r²SCAN with HSE06 band edges gives the point defect Zn_Ag in AgZnAlF6 in #163 an emission bandwidth at room temperature for hole capture by a center of charge 0 of 0.80 eV.